compound; symmetry; system; functional; result
monoclinic Y6CP2Se3; C2/m; -; r2SCAN; "plasma frequency 3.72 eV; root mean square (RMS) electron velocity on the Fermi surface 6.31 ×10⁵ m/s; ρλ 23.3 ×10⁻¹⁶ Ω m²; ω_p,min 3.20 eV; maximum plasma energy ħω_p 4.11 eV; ρλ along the most favorable axis 19.5 ×10⁻¹⁶ Ω m²"
diamond cubic Si; Fd-3m; B on Si's site next to interstitial O; HSE06; binding energy E_b (B_Si⁻ + O_i⁰ → (B_Si-O_i)⁻, positive means attraction) 0.23 eV
BaNbTeO6; P-31c; -; r2SCAN; cell volume per atom 16.1 A^3/atom
perovskite caesium calcium chloride; -; -; r2SCAN+rVV10; "self-trapping energy E_ST of a hole 0.97 eV; separation between the STH level and the top of the valence band 2.83 eV"
TiGeMoO6; P-31c; -; r2SCAN+U; "modulus of rigidity 82.9 GPa; modulus of elasticity 223 GPa; Poisson ratio (ν) 0.34; calculated density 5.56 g/cm³; bulk modulus 234 GPa; universal anisotropy index A^U 0.31"
cubic Sc2FePt; Fm-3m; -; r2SCAN; "max. atomic moment 1.93 μ_B; magnetisation μ_0M 0.00 T; magnitude of the spin polarisation P at the Fermi energy 0.00 %; lowest energy among non-FM spin configurations, referenced to FM -50 meV per magnetic atom"
orthorhombic C2HN3PbS; Pbca; -; r2SCAN+rVV10; "conduction-band effective mass along c 0.41 m0; electron effective mass m_e* along the a direction 0.46 m0; electron effective mass along [010] 1.5 m0"
rhombohedral ZnGaPS; R3m; temperature: 600, bands: hse06, carriers: electrons, doping: 19; strained cells' stresses (r2SCAN+rVV10); P-wave modulus (AMSET input) 147 GPa
monoclinic Mg(HSeO3)2 (magnesium hydrogen selenite); P2_1/c; -; r2SCAN; "energy above the ground-state hull 0.0 meV per atom; E_coh per atom 3.91 eV per atom; calculated density 3.51 g/cm³"
TaO2(100) (P4_2/mnm) on GeAsSe(001) (Pnna); -; -; r2SCAN+rVV10; "minimum atom–atom distance between film and substrate 3.01 Å; interface dipole Δ 0.0603 eV"
orthorhombic TiSe (titanium(II) selenide); Pnma; (101) slab, terminated by Se over Ti2Se; r2SCAN; outward shift δz of outer Se atoms with respect to mid-slab -0.01 Å
orthorhombic SrZnSnSe4; Pnnm; -; r2SCAN; cell volume per atom 28.4 A^3/atom
tetragonal Ti3TaRu4; P4/mmm; (110) slab, d_slab = 8.7 Å; r2SCAN; "mean distance to the closest neighbouring atom 2.585 Å; separation of the film's two opposite outermost atomic planes 6.742 Å; minimum interatomic distance 2.478 Å"
tetragonal CeRuAsH; P4/nmm; -; r2SCAN; cell volume per atom 16.4 A^3/atom
tetragonal CsMnBr2Cl; P4/mmm; -; r2SCAN+U+rVV10; "principal component of the electric field gradient at the cesium site -0.74 ×10²¹ V/m²; asymmetry parameter of the electric field gradient at Cs 0.00; absolute value of the nuclear quadrupole coupling constant of cesium 0.061 MHz; highest ν_NQR(Cs) 0.013 MHz; principal component of the electric field gradient at the manganese site -1.18 ×10²¹ V/m²; asymmetry parameter of the electric field gradient at Mn 0.00"
PdPtZn3Sn2; P63/mmc; -; r2SCAN; "C11 165 GPa; C12 100 GPa; C13 75.4 GPa; C33 191 GPa; C44 38.7 GPa"